Simulation summary

At the r2SCAN+SOC level, conduction electrons in Sr₂NBr (strontium nitride bromide) [R3̄m] shows a thermopower at room temperature for a doping level of 1e+18 cm⁻³ of -527 uV/K, a thermopower at room temperature for a doping level of 1e+19 cm⁻³ of -330 uV/K, a thermopower at room temperature for a doping level of 1e+20 cm⁻³ of -150 uV/K and a thermopower at room temperature for a doping level of 1e+21 cm⁻³ of -43 uV/K.

According to r2SCAN+SOC, conduction electrons in Ba₃Bi₂MgO₉ (barium bismuth magnesium oxide) [P3̄m1] (remark: The undoped crystal's own electrons and holes change the coefficient by 10 μV/K or more up to 10¹⁹ per cm³ at 300 K, up to 10¹⁹ at 600 K and up to 10²⁰ at 900 K, and the second set's often at heavier doping and lower temperature too. Those values hang on the overlap, and on giving electrons and holes the same relaxation time. r2SCAN can close a real gap. HSE06 gives these bands a gap of 0.74 eV) has a thermopower at room temperature for a doping level of 1e+18 cm⁻³ of -26 uV/K, a thermopower at room temperature for a doping level of 1e+19 cm⁻³ of -37 uV/K and a thermopower at room temperature for a doping level of 1e+20 cm⁻³ of -28 uV/K.

At the HSE06+SOC level, conduction electrons in BiScO₃ (bismuth scandate) [R3c] shows a thermopower at room temperature for a doping level of 1e+18 cm⁻³ of -544 uV/K, a thermopower at room temperature for a doping level of 1e+19 cm⁻³ of -348 uV/K, a thermopower at room temperature for a doping level of 1e+20 cm⁻³ of -166 uV/K and a thermopower at room temperature for a doping level of 1e+21 cm⁻³ of -48 uV/K.

At the r2SCAN+SOC level, p-type carriers in FeRuP₄ (iron ruthenium phosphide) [P2/m] (remark: The undoped crystal's own electrons and holes change the coefficient by 10 μV/K or more up to 10¹⁹ per cm³ at 600 K and up to 10²⁰ at 900 K, and the second set's often at heavier doping and lower temperature too. Those values hang on the gap, and on giving electrons and holes the same relaxation time. r2SCAN usually makes a gap too narrow. HSE06 gives these bands a gap of 1.11 eV) shows a thermopower at room temperature for a doping level of 1e+18 cm⁻³ of 587 uV/K, a thermopower at room temperature for a doping level of 1e+19 cm⁻³ of 391 uV/K, a thermopower at room temperature for a doping level of 1e+20 cm⁻³ of 214 uV/K and a thermopower at room temperature for a doping level of 1e+21 cm⁻³ of 85 uV/K.

At the HSE06+SOC level, p-type carriers in CdInSbSe [R3m] shows a thermopower at room temperature for a doping level of 1e+18 cm⁻³ of 311 uV/K, a thermopower at room temperature for a doping level of 1e+19 cm⁻³ of 145 uV/K and a thermopower at room temperature for a doping level of 1e+20 cm⁻³ of 55 uV/K.

At the HSE06+SOC level, holes in In2SnTe4 [I-4] shows a thermopower at room temperature for a doping level of 1e+18 cm⁻³ of 568 uV/K, a thermopower at room temperature for a doping level of 1e+19 cm⁻³ of 372 uV/K, a thermopower at room temperature for a doping level of 1e+20 cm⁻³ of 186 uV/K and a thermopower at room temperature for a doping level of 1e+21 cm⁻³ of 56 uV/K.

At the HSE06+SOC level, p-type carriers in NaBN₂H₆ (sodium hydrazinidoborane) [P2₁/c] (remark: The holes are so heavy that they may hop rather than move in bands, which the calculation assumes) shows a thermopower at room temperature for a doping level of 1e+18 cm⁻³ of 774 uV/K, a thermopower at room temperature for a doping level of 1e+19 cm⁻³ of 576 uV/K, a thermopower at room temperature for a doping level of 1e+20 cm⁻³ of 377 uV/K and a thermopower at room temperature for a doping level of 1e+21 cm⁻³ of 178 uV/K.

According to r2SCAN+SOC, conduction electrons in CaAu₂F₁₂ (calcium gold fluoride) [C2] (remark: The electrons are so heavy that they may hop rather than move in bands, which the calculation assumes) has a thermopower at room temperature for a doping level of 1e+18 cm⁻³ of -743 uV/K, a thermopower at room temperature for a doping level of 1e+19 cm⁻³ of -544 uV/K, a thermopower at room temperature for a doping level of 1e+20 cm⁻³ of -347 uV/K and a thermopower at room temperature for a doping level of 1e+21 cm⁻³ of -156 uV/K.